First-principles data

| Formula | Symmetry | Case | Method | Remark | Surface formation energy [J/m2] |
|---|---|---|---|---|---|
| KBa2Nb3O9 | P-3m1, #164 | (01-12) slab | r2SCAN | - | 1.19 |
| Li2Pt5Al | Pbam, #55 | (031) slab | r2SCAN | - | 1.66 |
| Pt8Al | I4/mmm, #139 | (100) slab, film thickness 12.4 Å | PBEsol | - | 2.44 |
| Be3SiP2Se2 | P-4m2, #115 | (113) slab | r2SCAN | - | 1.01 |
| NaSbBr4 | P2/c, #13 | (011) slab | r2SCAN+rVV10 | - | 0.14 |
| IrOs2O6 | Pbcn | (001) surface | r2SCAN | - | 1.41 |
| C6O2N4F6 | P21/c, #14 | (011) slab | r2SCAN+rVV10 | - | 0.13 |
| Li2Ca2Ta3O10 | I4/mmm, #139 | (001) slab | r2SCAN | - | 0.90 |
| NaSr3NbO6 | R-3c, #167 | (01-12) slab, terminated by half a plane of NaSr over O | r2SCAN | - | 1.09 |
| Cs4Sb2I3Cl9 | P4mm, #99 | (110) slab | r2SCAN | - | 0.17 |
| YPtGa | Pnma | (101) surface, ending in YPt over Y | r2SCAN | - | 1.23 |
| Rb2GeB4O9 | P21 | (100) surface, ending in O (out of BO) over B, O, O, BO, O, 2 O, BO, B (out of BO) and Rb3Ge2O2 | r2SCAN | - | 0.71 |
| Ni20Ga3B6 | Fm-3m, #225 | (100) slab, spin polarization neglected | RPBE | - | 1.96 |
| CaAgSb | Pnma, #62 | (101) slab, terminated by Sb over Ca | r2SCAN | - | 0.74 |
| FrLiPo | P4/nmm, #129 | (100) slab, film thickness 10.3 Å | r2SCAN+SOC | doubtful: it includes the strain energy of another functional's geometry | 0.24 |
| ZrPd2Au | I4/mmm | (100) surface, 8.1 Å film | PET-MAD-S 1.6 (machine-learned potential) | - | 1.82 |
| BaAu3In3 | Pmmn | (001) surface | r2SCAN+rVV10 | - | 0.97 |
| La2Pt2O7 | Fd-3m, #227 | (331) slab | PBEsol | may be polar | 1.20 |
| Ni2Ge | P63/mmc, #194 | (10-13) slab, spin polarization neglected | r2SCAN | - | 1.57 |
| ZrPd2P2 | P-3m1 | (10-12) surface | r2SCAN | - | 0.86 |
| Na3Ge5SbO14 | P321, #150 | (10-12) slab | r2SCAN | - | 1.05 |
| Ag8In3 | C2/m, #12 | (100) slab, film thickness 9.0 Å | r2SCAN+D3(BJ)-ATM+SOC | doubtful: it includes the strain energy of another functional's geometry | 1.18 |
| rock-salt SnP | - | (110) slab, terminated by half a plane of SnP over SnP | r2SCAN | - | 0.61 |
| CdSbP | C2, #5 | (100) slab, film thickness 6.6 Å | r2SCAN+SOC | doubtful: it includes the strain energy of another functional's geometry | 0.63 |
| Nb11W5 | Pm-3m, #221 | (321) slab | r2SCAN | - | 2.85 |
| CePd2Sn2 | P21/m | (001) surface | r2SCAN | - | 1.23 |
| SrCoRuO6 | P312 | (11-20) surface, ending in half a plane of O over half a plane of O and O | r2SCAN+U | - | 0.95 |
| Eu3Ag2 | P4/mbm | (110) surface, ending in half a plane of Eu over Eu | r2SCAN | - | 0.68 |
| Rb2TiO3 | Cmcm | (112) surface | r2SCAN+rVV10 | - | 0.65 |
| Al(SO4)F | P-1, #2 | (100) slab | r2SCAN+rVV10 | - | 0.76 |
| K6CdTl6Pb6 | R-3 | (02-21) surface | r2SCAN | perhaps lowered by a distortion | 0.18 |
| ThU3C4 | Cmmm, #65 | (130) slab | r2SCAN | - | 1.60 |